hexagonal CrSi2 (10-10) on tetragonal HgCdTe2 (001) [zincblende (100)]
functional: r2SCAN+rVV10
minimum distance across the interface d_min: 2.62 angstrom

SiO2 (101) [I-42d] on rhombohedral GaF3 (0001), coincidence cell 3
functional: r2SCAN+rVV10
minimum distance across the interface d_min: 1.61 angstrom

hexagonal WN (0001) on orthorhombic Ca2SnO4 (010)
functional: r2SCAN+rVV10
minimum distance across the interface d_min: 1.71 angstrom
potential step due to the interface dipole: 0.94 eV

fcc Ag (111) on α-BiTaO4 (010)
functional: r2SCAN+rVV10
minimum distance across the interface d_min: 2.95 angstrom
potential step due to the interface dipole: 0.968 eV

hexagonal Be (0001) on cubic BaZrO3 (110)
functional: r2SCAN+rVV10
minimum distance across the interface d_min: 1.64 angstrom
potential step due to the interface dipole: 2.87 eV

trigonal SiO2 (01-11) on zinc-blende ZnTe (110)
functional: r2SCAN+rVV10
minimum distance across the interface d_min: 1.84 angstrom

oP10-CrB4 (101) on tetragonal AlGaAs2 (001) [zincblende (100)]
functional: r2SCAN+rVV10
minimum distance across the interface d_min: 2.13 angstrom
potential step due to the interface dipole: 1.07 eV

Im-3m K(110) on F-43m HfPdSn(110)
functional: r2SCAN+rVV10
minimum distance across the interface d_min: 3.12 angstrom
potential step due to the interface dipole: -1.92 eV

Pnma Ru4Si3(001) on R-3m Cs2O(0001)
functional: r2SCAN+rVV10
minimum distance across the interface d_min: 3.19 angstrom
potential step due to the interface dipole: 3.07 eV

brownmillerite Ba2In2O5 (100) on cubic CsF (100)
functional: r2SCAN+rVV10
minimum distance across the interface d_min: 2.13 angstrom

fcc Pt (110) on marcasite-type OsSb2 (110)
functional: r2SCAN+rVV10
minimum distance across the interface d_min: 2.48 angstrom
potential step due to the interface dipole: 1.14 eV

tetragonal TiAl (101) on cubic CaO (100)
functional: r2SCAN+rVV10
minimum distance across the interface d_min: 1.89 angstrom
potential step due to the interface dipole: 2.83 eV